First-principles data

| Formula | Space group | Theory | Result | experiment |
|---|---|---|---|---|
| C24H32CuN8O4S2 | P-1 | r2SCAN+rVV10 | modulus of rigidity 8.3 GPa; modulus of elasticity 21.3 GPa; Poisson's ratio (μ) 0.28; ρ 1.57 g cm⁻³; B 15.6 GPa; elastic anisotropy index Aᵁ 1.3 | - |
| MgNiFe4O8 | R3m | r2SCAN+U | modulus of rigidity 73.7 GPa; modulus of elasticity 195 GPa; Poisson's ratio (μ) 0.32; ρ 4.84 g cm⁻³; B 183 GPa; elastic anisotropy index Aᵁ 0.40 | - |
| Ni5AlSe | P4/mmm | r2SCAN meta-GGA | modulus of rigidity 64 GPa; modulus of elasticity 171 GPa | - |
| CaRh2Ga2 | I4/mmm | r2SCAN meta-GGA | modulus of rigidity 41.8 GPa; modulus of elasticity 110 GPa; Poisson's ratio (μ) 0.32; ρ 7.06 g cm⁻³; B 99.8 GPa; elastic anisotropy index Aᵁ 0.29 | - |
| Sn5Te6 | C2/m | r2SCAN+rVV10 | modulus of rigidity 17.1 GPa; modulus of elasticity 44.8 GPa; Poisson's ratio (μ) 0.31; ρ 6.38 g cm⁻³; B 38.3 GPa; elastic anisotropy index Aᵁ 1.8 | - |
| MgRu2P2 | I4/mmm | r2SCAN meta-GGA | modulus of rigidity 73.7 GPa; modulus of elasticity 193 GPa; Poisson's ratio (μ) 0.31; ρ 6.48 g cm⁻³; B 171 GPa; elastic anisotropy index Aᵁ 1.2 | - |
| NaIn2PSe2 | I-4m2 | r2SCAN+rVV10 | modulus of rigidity 9 GPa; modulus of elasticity 24 GPa | - |
| ScCo2Ni2InSn2 | P-4m2 | r2SCAN meta-GGA | modulus of rigidity 48 GPa; modulus of elasticity 126 GPa | - |
| K2TeSe3 | P21/c | r2SCAN+rVV10 | modulus of rigidity 9 GPa; modulus of elasticity 22 GPa | - |
| La2Ir2Zn3 | C2/m | r2SCAN meta-GGA | modulus of rigidity 35.4 GPa; modulus of elasticity 94.9 GPa; Poisson's ratio (μ) 0.34; ρ 10.1 g cm⁻³; B 95.9 GPa; elastic anisotropy index Aᵁ 0.93 | - |
| RhIrZnGa | F-43m | r2SCAN meta-GGA | modulus of rigidity 103 GPa; modulus of elasticity 267 GPa; Poisson's ratio (μ) 0.30; ρ 13.3 g cm⁻³; B 227 GPa; elastic anisotropy index Aᵁ 0.11 | - |
| Ca8Zn2Ga | C2/m | r2SCAN meta-GGA | modulus of rigidity 13.4 GPa; modulus of elasticity 34.1 GPa; Poisson's ratio (μ) 0.27; ρ 2.48 g cm⁻³; B 24.5 GPa; elastic anisotropy index Aᵁ 0.68 | - |
| AgIn(SO4)2 | C2/m | r2SCAN meta-GGA | modulus of rigidity 21.8 GPa; modulus of elasticity 55.8 GPa; Poisson's ratio (μ) 0.28; ρ 4.24 g cm⁻³; B 30.7 GPa; elastic anisotropy index Aᵁ 2.2 | - |
| Li3In3SiTe4Se4 | P2 | r2SCAN+rVV10 | modulus of rigidity 13 GPa; modulus of elasticity 34 GPa | - |
| VZn5 | Cmmm | r2SCAN meta-GGA | modulus of rigidity 53.7 GPa; modulus of elasticity 137 GPa; Poisson's ratio (μ) 0.27; ρ 7.45 g cm⁻³; B 100 GPa; elastic anisotropy index Aᵁ 1.4 | - |
| dhcp Pd | P63/mmc | r2SCAN meta-GGA | modulus of rigidity 56.3 GPa; modulus of elasticity 153 GPa; Poisson's ratio (μ) 0.36; ρ 11.8 g cm⁻³; B 184 GPa; elastic anisotropy index Aᵁ 0.36 | Pd (Fm-3m): Poisson's ratio 0.393 (polycrystal, 291 K, cast), density 12.02 g/cm³ (at STP), bulk modulus 180.8 GPa (300 K); Pd (fcc, Fm-3m): shear modulus 43.5 GPa, Young's modulus 123 GPa |